HSE06 hybrid DFT predicts that BaGa2O3S (Imm2) has a computed E<sub>g</sub> of 4.38 eV.